First-principles data

Calculations on alpha-PbAlO(BO3) with r²SCAN yield a field gradient Vzz (Pb) of -28.3 ×10²¹ V/m², a field gradient's asymmetry (Pb) of 0.92, a field gradient Vzz (Al) of -3.50 ×10²¹ V/m², a field gradient's asymmetry (Al) of 0.62, a quadrupole coupling size (Al) of 12.4 MHz and a highest NQR line (Al) of 3.49 MHz. Calculations on monoclinic Nb2Cr4Ge3C3 in C2/c, No. 15 with r²SCAN yield a field gradient Vzz (Nb) of -2.78 ×10²¹ V/m², a field gradient's asymmetry (Nb) of 0.07, a quadrupole coupling size (Nb) of 21.5 MHz and a highest NQR line (Nb) of 3.58 MHz. Calculations on tetragonal CaSc2Au3 in P4/mmm, No. 123 with r²SCAN yield a field gradient Vzz (Ca) of -1.82 ×10²¹ V/m², a field gradient's asymmetry (Ca) of 0.00, a quadrupole coupling size (Ca) of 1.79 MHz, a highest NQR line (Ca) of 0.384 MHz, a field gradient Vzz (Sc) of 0.73 ×10²¹ V/m² and a field gradient's asymmetry (Sc) of 0.00. Calculations on C12H12N2O6 in P-1 with r2SCAN+rVV10 yield a field gradient Vzz (N) of -3.22 ×10²¹ V/m², a field gradient's asymmetry (N) of 0.91, a quadrupole coupling size (N) of 1.59 MHz and a highest NQR line (N) of 1.55 MHz.